Calculated properties

| Compound | Symmetry | Functional | Result |
|---|---|---|---|
| tetragonal Ti8CuAg3 | P4/mmm, no. 123 | DFT (r2SCAN) | unscreened plasma energy ħω_pl 3.0 eV; r.m.s. band velocity at the Fermi level 0.33 ×10⁶ m/s; total DOS at the Fermi level (both spins) 0.54 per eV per atom; electron–phonon coupling constant λ 0.34; electron–phonon transport coupling constant λtr 0.33; phonon energy ħω where cumulative λtr(ω) reaches λtr/2 17 meV |
| tetragonal ThRhSi3 | I4mm, no. 107 | DFT (r2SCAN) | unscreened plasma energy ħω_pl 4.0 eV; r.m.s. band velocity at the Fermi level 0.58 ×10⁶ m/s; total DOS at the Fermi level (both spins) 0.32 per eV per atom; electron–phonon coupling constant λ 0.44; electron–phonon transport coupling constant λtr 0.45; phonon energy ħω where cumulative λtr(ω) reaches λtr/2 17 meV |
| tetragonal ThNi2B2C | I4/mmm, no. 139 | PBEsol + SOC | unscreened plasma energy ħω_pl 5.1 eV; r.m.s. band velocity at the Fermi level 0.45 ×10⁶ m/s; electron–phonon coupling-weighted log-average phonon energy ħω_log 22 meV; Allen–Dynes root-mean-square phonon frequency ω2 36 meV; λ⟨ω²⟩ 820 meV²; median phonon energy weighted by α²F(ω)/ω 21 meV |
| tetragonal YPt5Sb | P4/mmm, no. 123 | DFT (r2SCAN) | ħω_p,a 2.5 eV; Drude plasma energy ħω_p in the c direction 3.3 eV |
| B2 CuBe | - | DFT (r2SCAN) | unscreened plasma energy ħω_pl 9.7 eV; r.m.s. band velocity at the Fermi level 1.22 ×10⁶ m/s; total DOS at the Fermi level (both spins) 0.23 per eV per atom; electron–phonon coupling constant λ 0.32; electron–phonon transport coupling constant λtr 0.36; phonon energy ħω where cumulative λtr(ω) reaches λtr/2 21 meV |
| cubic Ni8N | Fm-3m, no. 225 | DFT (PBEsol) | Drude plasma energy ħω_p in the majority-spin channel 2.2 eV; majority-spin DOS at EF 0.41 per eV per atom; electron-phonon coupling strength in the majority-spin channel 0.23; transport EPC parameter in the majority spin channel 0.23; ħω_p (minority spin) 2.0 eV; minority-spin density of states at the Fermi level 0.70 per eV per atom |
| orthorhombic Ca3Ga5 | Cmcm, no. 63 | DFT (r2SCAN) | ħω_p,a 3.9 eV; plasma energy ħω_p in the b direction 2.0 eV; Drude plasma energy ħω_p in the c direction 2.5 eV |
| rhombohedral Sc3Rh4In | R-3m, no. 166 | DFT (r2SCAN) | ħω_p,a 2.0 eV; Drude plasma energy ħω_p in the c direction 2.2 eV |